Computed values

compound & symmetry & system & method & result & observed \\
\hline
VTi$_{4}$Ge$_{3}$ & No. 140 & - & PET-OMAD-S (machine-learned potential) & volume 15.0 Å³ per atom & - \\
FeTiAs & No. 62 & - & DFT (r2SCAN) & electrons per atom (filled shells, As 4p) 3.9; band centre from the Fermi level (filled shells, As 4p) -5.02 eV & - \\
Ir$_{3}$La$_{8}$Te$_{4}$S & No. 166 & - & r2SCAN+rVV10 & plasma frequency 2.36 eV; rms Fermi velocity 2.99 ×10⁵ m/s; resistivity times mean free path 29.0 ×10⁻¹⁶ Ω m²; lowest plasma frequency 2.06 eV; highest plasma frequency 2.86 eV; resistivity times mean free path along best axis 21.7 ×10⁻¹⁶ Ω m² & - \\
HfZr2Se6 & P-31m & P-31m order with 67% unlike pairs & r2SCAN+D3(BJ) & volume 25.4 Å³ per atom & - \\
NiSb$_{2}$O$_{6}$ & No. 136 & - & r2SCAN+U & sizes of spin moments (with spin-orbit coupling, Ni) 1.71 μB & - \\
Th$_{2}$CH$_{2}$ & No. 164 & - & DFT (r2SCAN) & states at the Fermi level per eV per atom of its element (Th 6d) 0.33; states at the Fermi level per eV per atom of its element (Th 5f) 0.16; states at the Fermi level per eV per atom of its element (C 2p) 0.078; states at the Fermi level per eV per atom of its element (H 1s) 0.004 & - \\
IrAuO$_{2}$ & No. 194 & - & LDA+U & lowest optical phonon at the zone centre (negative if imaginary) 33.61 cm⁻¹ & - \\
wurtz-stannite ZnCu$_{2}$SiS$_{4}$ & - & - & HISS & calculated smallest direct gap 3.250 eV & smallest direct gap = 3.39 eV (wurtz-stannite, single crystal, E perpendicular to c, extrapolated to 0 K, piezoreflectance) \\
TaRu2Pd & P4/mmm & - & DFT (r2SCAN) & nearest neighbours (Ru–Pd) 2.74 Å; nearest neighbours (Ta–Ru) 2.74 Å & - \\
PdTeO$_{3}$ & No. 11 & - & rVV10 & bulk modulus 44 GPa & - \\
InYBa$_{2}$S$_{5}$ & No. 36 & n-type carriers & HSE06 with spin–orbit coupling & Seebeck coefficient at 300 K (doping 1e+18 per cm³) -360 μV/K; Seebeck coefficient at 300 K (doping 1e+19 per cm³) -176 μV/K; Seebeck coefficient at 300 K (doping 1e+20 per cm³) -61 μV/K & - \\
W$_{5}$Nb$_{3}$ & No. 229 & - & r2SCAN+D3(BJ)-ATM & volume 16.4 Å³ per atom & - \\
SnPt$_{2}$S$_{6}$ & No. 12 & 300 K & r2SCAN+rVV10 & median free path (heat carriers) 140 nm; median speed (heat carriers) 3.0 km/s; median lifetime (heat carriers) 41 ps & - \\
Cr$_{3}$ZnNa$_{4}$O$_{8}$ & No. 166 & - & r2SCAN+U & interband ε2 (3 eV) 0.29; interband ε2 (5 eV) 3.1 & - \\
MnCs$_{2}$Br$_{2}$Cl$_{4}$ & No. 139 & - & r2SCAN+U+rVV10 & electrons per atom (filled shells, Cl 3p) 5.5; band centre from the valence band top (filled shells, Cl 3p) -1.87 eV & - \\
thortveitite-type In$_{2}$Si$_{2}$O$_{7}$ & - & O$_\text{i}$ & r2SCAN with HSE06 band edges & unpaired electrons (charge +1) 1; unpaired electrons (charge 0) 0.00; unpaired electrons (charge -2) 0.00 & - \\